First-principles data

1. β-Ga₁.₇₅In₀.₂₅O₃/β-Ga₂O₃ heterojunction, (001) orientation, at the in-plane lattice constant of β-AlIn₀.₂₅Ga₀.₇₅O₃: a dielectric-dependent hybrid with spin–orbit coupling (remark: this method failed a lab check: barrier for holes) valence band discontinuity ΔE_v (positive if higher in β-Ga1.75In0.25O3) 0.0119 eV
2. rutile SnO₂ in P4₂/mnm, N_O–Ta_Sn pair: HSE06 metastable charge-state transition level (4+/5+) referenced to the VBM 0.36 eV, metastable charge-state transition level (4+/5+) under the CBM 2.48 eV, metastable charge-state transition level (3+/4+) referenced to the VBM 0.49 eV, metastable charge-state transition level (3+/4+) under the CBM 2.35 eV, metastable charge-state transition level (2+/3+) referenced to the VBM 0.69 eV, metastable charge-state transition level (2+/3+) under the CBM 2.15 eV
3. YV₄Fe₈ in I4/mmm, neutral point defect v_Fe (site 1 of 2), 26 atoms per supercell: r2SCAN (remark: doubtful) density of electronic states g(E) within roughly 0.4 eV on either side of the Fermi level 0.819 states/eV per atom, spin polarization around the Fermi energy -16.70 %, net μ_spin per cell 19.55 μB, highest spin magnetic moment among all atomic sites 2.659 μB
4. CuSeO₃ in P-1, (01-1) surface, Se (out of SeO) termination above O, a half layer of Cu, O (out of SeO) and O: r2SCAN isotropic surface stress f (tensile positive) 0.1 N/m
5. Ba₃CoSb₂O₉ in P-3m1, 300 K: r2SCAN+U phonon frequency at 50% of cumulative κ_lat (grain size 100 nm) 80 cm⁻¹, phonon frequency at 90% of cumulative κ_lat (grain size 100 nm) 293 cm⁻¹
6. ErMn12 in I-4m2: r2SCAN (remark: metallic, and in good metals electrons carry most of the heat) B/G 1.09, longitudinal wave speed c_L 4.74 km/s, shear sound velocity 3.05 km/s, Debye velocity 3.34 km/s, characteristic Debye temperature Θ 397 K, minimum lattice thermal conductivity 0.96 W/m·K
7. wurtz-kesterite Li₂ZnGeSe₄, 600 K: r2SCAN phonon thermal conductivity (κ_ph) 2.0 W/m·K, phonon thermal conductivity of the isotopically pure crystal 2.0 W/m·K, lattice thermal conductivity including grain-boundary scattering (100 nm grains) 1.4 W/m·K, lattice thermal diffusivity (D_lat) 1.1 mm²/s, isochoric heat capacity per unit volume 1.73 MJ/(m³ K), mode-heat-capacity-weighted average anharmonic linewidth as a percentage of frequency 4.4
8. Li₄FeWTe₂O₁₂ in P1: r2SCAN+U shifted to the HSE06 gap principal refractive index at 589 nm (12° from a) 2.20, refractive index n at 23° from [010] (λ = 589 nm) 2.26, RI at 589 nm (21° from the c axis) 2.37
9. zinc-blende CoN, uniaxial ε_[110] = -4.5%, ε_⊥ = 0: r2SCAN lowest zone-centre optic mode frequency (negative when imaginary) 675.7 cm⁻¹
10. Si₁₈Sb₁₆Te₅₂.₁Se₁₃.₉ glass: r2SCAN+D3 (remark: a learned potential made the glass) formation energy per atom -0.061 eV atom⁻¹
11. MgIn₂HfO₆ in R3: MACE-MPA-0 (machine-learned potential) single-crystal elastic constant C44 63.89 GPa, ω_max(Γ) of the simulation cell 638.6 cm⁻¹, Poisson's ratio (Hill) 0.303, longitudinal wave velocity of the polycrystalline aggregate 5.808 km/s, v_t (polycrystal) 3.090 km/s, elastic Debye temperature θ_D 443.6 K
12. Ta₂V₄Si₃C₃ in C2/c: r2SCAN interband imaginary permittivity ε″ at 0.5 eV 85, interband imaginary permittivity ε″ at 0.75 eV 52, interband imaginary permittivity ε″ at 1 eV 33, interband imaginary permittivity ε″ at 1.25 eV 31, interband imaginary permittivity ε″ at 1.5 eV 27, interband imaginary permittivity ε″ at 2 eV 16
13. GePS in Pnma, temperature: 300: HSE06 BTE-calculated κ_latt in the direction of easiest heat flow at 300 K (DFT-HSE06) 24.57 W/m·K, directionally averaged lattice thermal conductivity κ_L of the isotopically pure crystal at 300 K from the HSE06 phonon BTE 11.89 W/m·K, four-phonon scattering fraction for heat-carrying phonons at 300 K (BTE, HSE06) 9.4 %, κ-weighted median phonon MFP (HSE06, BTE, 300 K) 56.2 nm, phonon thermal conductivity along a at 300 K from the BTE with HSE06 force constants 2.84 W/m·K, HSE06 phonon thermal conductivity in the b direction at 300 K from Boltzmann transport theory 24.57 W/m·K
14. C10H6Br4Cl2CoN2 in P-4b2: r2SCAN+rVV10 shifted to the HSE06 gap long-wavelength refractive index 1.83, ε_∞ 3.37, 589 nm refractive index 1.87, Δn (long-wavelength limit) 0.200, birefringence Δn at 589 nm 0.214, V_d 36
15. Al₅P₂As₃ in I-4m2, +2% isotropic strain within the (110) plane: PET-MAD-S 1.6 (machine-learned potential) atomic volume 22.4 Å^3/atom
16. Sc₄RhPd₂Zn in R-3m: r2SCAN unscreened Drude ħω_p 4.87 eV, smallest eigenvalue of the unscreened plasma frequency tensor 4.80 eV, ħω of the lowest plasmon 12.11 eV, negative of the ratio of the real to the imaginary part of the permittivity at 633 nm 0.45, α_s (opaque sample) 40 %, VLT (10 nm film) 48 %
17. BaYNiS₃ in Cmcm: r2SCAN elastic tensor component C44 11.6 GPa, elastic tensor component C55 33.7 GPa, elastic tensor component C66 46.1 GPa
18. MgZn₄Se₃Te₂ in R3m: PET-MAD-S 1.6 (machine-learned potential) ΔE_f -0.81 eV atom⁻¹
19. NbSbO₅ in P2₁/c: HSE06 BTE-calculated κ_latt in the direction of easiest heat flow at 300 K (DFT-HSE06) 16.78 W/m·K
20. La₃Ru₂Pb₃ in C2/m: PET-OMat-S (machine-learned potential) atomic volume 27.4 Å^3/atom
21. PdAuZn in I4mm: r2SCAN elastic tensor component C11 162 GPa, elastic tensor component C12 153 GPa, elastic tensor component C13 145 GPa, elastic tensor component C33 169 GPa, elastic tensor component C44 67.4 GPa, elastic tensor component C66 53.7 GPa
22. Ni₂RhTe₄ in P-1: r2SCAN average QTAIM charge of Ni 0.07 e, average QTAIM charge of Rh -0.17 e, average QTAIM charge of Te 0.01 e
23. HfTiTl₄Al₆ in Amm2: rMS-RPBEl density of electronic states g(E) within roughly 0.4 eV on either side of the Fermi level 0.467 states/eV per atom
24. As₃₇Ge₃₂Te₃₁ glass: r2SCAN+rVV10 (remark: a learned potential made the glass) density ρ 5.181 g cm⁻³, Young modulus 29.450 GPa, mean number of nearest neighbours 3.027, mean bond length 2.565 Å, formation energy per atom 0.085 eV atom⁻¹
25. Zn4SeS3 in P-43m, Zn vacancy: r2SCAN with HSE06 band edges (remark: further charges may be stable) zero-phonon line for electron capture in charge state -1 1.82 eV, reorganisation energy λ for electron capture by a centre of charge -1 0.39 eV, mean phonon energy E_ph for capture of an electron by the -1 charge state 23 meV, lower limit of the Huang-Rhys parameter for electron capture at q = -1 16.9, classical electron capture barrier for charge state -1 1.29 eV, emission peak energy for radiative electron capture in charge state -1 1.42 eV
26. BiGaO₃ (010) on top of AgScO₂ (0001): r2SCAN+rVV10 work per unit area to separate the interface into two free surfaces 1.50 J/m², shortest interatomic distance across the interface 2.15 Å, interface dipole potential 0.35 eV
27. V₂MoSe₂S₄ in P3m1: r2SCAN+rVV10 d ln M/d ln V 0.48, bulk modulus B 32.9 GPa
28. Li4MgReO6 in C2: r2SCAN E(VB) − E(VB−1) in the spin channel of the valence-band maximum 2.28 eV
29. BaCdAs₂O₇ in P-1: r2SCAN Ba root mean square displacement (1D RMSD) at 298 K 0.100 Å, Cd root mean square displacement (1D RMSD) at 298 K 0.105 Å, As root mean square displacement (1D RMSD) at 298 K 0.084 Å, O root mean square displacement (1D RMSD) at 298 K 0.109 Å
30. gamma-NaBH₄: HSE06 calculated minimum direct energy gap 7.85 eV, calculated band gap with SOC 7.85 eV
31. Ag₂Al₂SeS₃ in C2, vanadium-for-Al substitution: r2SCAN with HSE06 band edges number of unpaired electrons per defect of charge +2 0.00, number of unpaired electrons per defect of charge +1 1, number of unpaired electrons per defect of charge 0 2, number of unpaired electrons per defect of charge -1 3
32. La₃TiO₆ in Cmc2₁: HSE06 magnetic moment per atom 0.10 μ_B/atom